Calculated properties

* SrCu4As2 in R-3m: rev-vdW-DF2 unit cell volume (hexagonal axes, 21 atoms) 355.9 Å³
* Sn<sub>2</sub>Al<sub>3</sub>ZnCa<sub>3</sub> in P-62m: PBEsol unit cell volume (Z = 1) 203.8 Å³, volume per atom 22.65 Å³
* InGeP in R3m: r2SCAN unit-cell volume (hexagonal axes, 9 atoms) 208.9 Å³
* NiScAs in P-62m: r2SCAN+rVV10 volume of the unit cell 135.3 Å³, number of atoms in the cell 9, volume per atom 15.03 Å³
* CsB<sub>3</sub>O<sub>5</sub> in Fdd2: r2SCAN volume of the conventional unit cell 1044 Å³, number of atoms in the cell 72, volume per atom 14.50 Å³
* Mo3Al in Cmcm: EAM (force field) cell volume V 258.5 Å³, number of formula units Z 4, volume per atom 16.16 Å³
* WCrN<sub>2</sub> in R-3m: PBEsol (remark: not the ground state) unit cell volume (hexagonal axes, 12 atoms) 111.8 Å³
* ST12 Si: PBEsol unit cell volume 213.8 Å³, number of atoms in the cell 12, volume per atom 17.82 Å³
* InNiSc<sub>2</sub> in P4/mmm: MACE-MPA-0 (machine-learned potential) unit-cell volume 76.81 Å³, number of formula units Z 1
* β-PbO<sub>2</sub> in P4<sub>2</sub>/mnm: PBEsol cell volume V 85.36 Å³, number of formula units Z 2, volume per atom 14.23 Å³
* Co<sub>6</sub>WTi in Fm-3m: TPSS cell volume V (32 atoms) 357.2 Å³, volume per atom 11.16 Å³
* m-GaTe: HSEsol volume of the conventional unit cell (Z = 12) 724.8 Å³, volume per atom 30.20 Å³